DFT results

Within r2SCAN+U, CoTa₃(PO₄)₆ in #1 is found to have an average Bader volume per Co atom of 7.3 Å3, an average Bader volume per Ta atom of 8.9 Å3, an average Bader volume per P atom of 2.8 Å3 and an average Bader volume per O atom of 16.3 Å3.

zinc(II) oxide (ZnO) in #186 was studied in r2SCAN, where its maximum Pockels coefficient r_max equals 4.28 pm/V, its largest EO figure of merit n³r equals 40.6 pm/V and its highest n³r normalized by the relative permittivity in the field direction equals 4.35 pm/V.

RbCoNpS3 in P21/m was studied in r2SCAN+rVV10, where its cell volume per atom equals 25.9 Å³ per atom.

CoPd₃Cu₄ in #229 was studied in r2SCAN, where its density equals 10.17 g/cm3, its formation energy with respect to competing phases equals 73 meV atom⁻¹, its cohesive energy per atom equals 4.11 eV per atom and its total density of states (TDOS) at EF equals 0.27 per eV per atom.

Within PBEsol, Ta5Ru in Cmmm is found to have a lowest optical-branch frequency at the BZ center (negative for an imaginary mode) of 104.0 1/cm.

The (001) facet of B19 VPt (9.5 Å thick film) was studied in MEAM (force field), where its surface energy equals 2.36 J/m².

Within r2SCAN, La2Rh3Al5 in Ibam is found to have a real part ε1 of the complex permittivity for 633 nm light of -1.3 and an imaginary permittivity ε″ at 633 nm of 16.

Cr₂NiB₂ in #71 was studied in r2SCAN, where its G equals 175 GPa, its Young's modulus equals 414 GPa, its Poisson's ratio (μ) equals 0.18, its density equals 6.74 g/cm3, its bulk modulus equals 212 GPa and its universal anisotropy index (5G_V/GR + KV/KR − 6) equals 0.44.

Within strained cells' stresses (r2SCAN), ZnGeAsP in #9 (temperature: 600, bands: hse06, carriers: electrons, doping: 19) is found to have a longitudinal elastic constant supplied to AMSET of 143 GPa.

Within r2SCAN, PdCu7Zn4 in P-1 is found to have an average Bader volume per Pd atom of 16.1 Å3, an average Bader volume per Cu atom of 12.1 Å3 and an average Bader volume per Zn atom of 12.2 Å3.

CoGa in #166 was studied in r2SCAN (remark: the magnetic order is undecided), where its magnetic moment per atom equals 0.28 μB/atom.

Within HSE06, Au₂CuIn in #119 (remark: doubtful: it includes the strain energy of another functional's geometry) is found to have a total-energy difference E − E_Pmmn of -1.87 meV atom⁻¹.